Calculations on ZnAg<sub>3</sub> in P6<sub>3</sub>/mmc with r2SCAN meta-GGA yield an energy above the convex hull of 17 meV per atom, an atomisation energy per atom of 2.53 eV/atom, a total DOS at the Fermi energy of 0.24 per eV per atom, an unenhanced Sommerfeld coefficient γ of 2.24 mJ/(mol K²) and a crystallographic density D<sub>x</sub> of 9.81 g/cm^3.
With r2SCAN meta-GGA, we obtain for YZr2Cu6 in P6/mmm an energy above the convex hull of 66 meV per atom, an atomisation energy per atom of 4.46 eV/atom, a total DOS at the Fermi energy of 0.66 per eV per atom, an unenhanced Sommerfeld coefficient γ of 13.95 mJ/(mol K²) and a crystallographic density D<sub>x</sub> of 7.53 g/cm^3.